Within r²SCAN+rVV10, Mn₂CoS₂O₄ (space group Cm) is found to have a unit-cell volume of 232.6 Å³, a number of atoms in the cell of 18 and a volume per atom of 12.92 Å³. Within PBEsol, MgRuCoSi (space group F-43m) is found to have a volume of the conventional unit cell (16 atoms) of 195.0 Å³.